DFT results

When Br1 Ca2 N2 (space group C2/c) is calculated with PET-MAD-S 1.6 (machine-learned potential), the conventional cell volume is 363.6 Å³ and the number of formula units Z is 4.

We ran DFT-r2SCAN on Rh2 S4 Ti1 (space group C2/m) and found that its conventional cell volume (Z = 2) is 237.7 Å³.

We ran DFT-r2SCAN on Cu10 Sr1 Y1 (space group Pmmm) and found that its conventional cell volume (Z = 1) is 181.1 Å³ and its volume per atom is 15.09 Å³.

When Ge2 N1 Sc2 Y2 (space group I4/mmm) is calculated with DFT-PBEsol, the conventional cell volume (14 atoms) is 271.7 Å³.

When Al1 As1 In2 P2 (space group I$\bar{4}$m2) is calculated with GFN1-xTB (tight binding), the conventional cell volume (Z = 2) is 297.2 Å³.

We ran r2SCAN+U on Ni3 O4 (space group Pbam) and found that its conventional cell volume is 131.9 Å³ and its number of atoms in the cell is 14.

We ran DFT-PBEsol on Ge2 Ru1 (space group I4/mmm) and found that its conventional cell volume (6 atoms) is 88.53 Å³ and its volume per atom is 14.76 Å³.

When K2 La1 O10 Sb3 (space group I4$_{1}$/amd) is calculated with DFT-r2SCAN, the conventional cell volume (Z = 8) is 1763 Å³ and the volume per atom is 13.77 Å³.

When Ti4AgZn (space group P4/mmm) is calculated with DFT-r2SCAN, the conventional cell volume is 99.48 Å³ and the number of atoms in the cell is 6.

When Cl4 Fe1 Rb1 (space group Pnma) is calculated with r2SCAN+U+rVV10, the conventional cell volume is 713.3 Å³ and the number of formula units Z is 4.

When ScInN2 (space group R-3m) is calculated with DFT-PBEsol, the conventional cell volume (hexagonal axes) is 142.6 Å³, the number of formula units Z is 3 and the volume per atom is 11.88 Å³.

When Al2 Cs2 O9 P2 (space group P$\bar{1}$) is calculated with DFT-r2SCAN, the conventional cell volume is 251.0 Å³ and the number of atoms in the cell is 15.

When Y2ScNi (space group Imm2) is calculated with DFT-r2SCAN, the conventional cell volume (8 atoms) is 192.8 Å³.

We ran DFT-r2SCAN on Ba2 P1 Pt5 (space group I4mm) and found that its conventional cell volume is 357.3 Å³ and its number of formula units Z is 2.

When BaGaSnH (space group P3m1) is calculated with DFT-PBEsol, the conventional cell volume is 93.01 Å³ and the number of atoms in the cell is 4.

When O2 Ru1 S2 Sr2 (space group I4/mmm) is calculated with CHGNet 0.3.0 (machine-learned potential), the conventional cell volume (14 atoms) is 253.2 Å³.

We ran DFT-r2SCAN on Al1 In1 P2 (space group P3m1) and found that its conventional cell volume is 92.13 Å³, its number of formula units Z is 1 and its volume per atom is 23.03 Å³.

We ran PET-OMAD-S (machine-learned potential) on B7N3P3As (space group Imm2) and found that its conventional cell volume is 258.3 Å³, its number of atoms in the cell is 28 and its volume per atom is 9.224 Å³.

We ran DFT-HSE06 on Ca4 Cd1 Se6 Sr1 (space group C2/m) and found that its conventional cell volume is 635.5 Å³ and its number of formula units Z is 2.

We ran AM05 on LiMgNiPb (space group F-43m) and found that its conventional cell volume (16 atoms) is 258.5 Å³ and its volume per atom is 16.16 Å³.

When Bi1 O3 Sc1 (space group R3m) is calculated with LAK, the conventional cell volume (hexagonal axes) is 226.2 Å³ and the number of atoms in the cell is 15.

When Lu1 O6 Pb2 Ta1 (space group R3) is calculated with DFT-PBE, the conventional cell volume (hexagonal axes, 30 atoms) is 441.6 Å³.

We ran MACE-MPA-0 (machine-learned potential) on C2 Ge1 Si3 (space group I$\bar{4}$m2) (remark: doubtful: it relaxed to a cell whose proportions differ from the given one's by over 8%) and found that its conventional cell volume is 159.7 Å³ and its number of formula units Z is 2.

When Ca2 Co2 O5 (space group P4/mmm) is calculated with DFT-HSE06 (remark: not the ground state; doubtful), the conventional cell volume (9 atoms) is 102.6 Å³.

When C3 Hf2 Ti1 (space group P$\bar{3}$m1) is calculated with DFT-r2SCAN, the conventional cell volume (Z = 1) is 70.38 Å³.

We ran MS2 on A-type Pr2O3 (space group P-3m1) and found that its conventional cell volume (Z = 1) is 78.20 Å³.

We ran r2SCAN+rVV10 on Cd1 Co1 Li2 N2 (space group Cm) (remark: doubtful: a missing or small moment may come from starting with too little spin, or none) and found that its conventional cell volume is 133.0 Å³ and its number of atoms in the cell is 12.

We ran DFT-PBEsol on F1 Na2 (space group P$\bar{3}$m1) and found that its conventional cell volume (Z = 1) is 58.55 Å³.

We ran DFT-r2SCAN on 6H-SiC (space group P63mc) and found that its conventional cell volume is 123.8 Å³, its number of formula units Z is 6 and its volume per atom is 10.32 Å³.

We ran DFT-r2SCAN on B15 Na1 (space group Imma) and found that its conventional cell volume (Z = 4) is 505.6 Å³ and its volume per atom is 7.900 Å³.

We ran DFT-PBEsol on WTi2Ru5 (space group Fmm2) and found that its conventional cell volume (32 atoms) is 452.2 Å³.

We ran DFT-r2SCAN on In1 Li1 S1 (space group R$\bar{3}$m) and found that its conventional cell volume (hexagonal axes) is 854.9 Å³, its number of atoms in the cell is 36 and its volume per atom is 23.75 Å³.